Simulation summary

r²SCAN+D3(BJ) predicts that rhombohedral SrTeSO6 (space group R3, #146) has a maximum zone-centre phonon frequency ω_max of the modelled cell of 1226 cm^-1.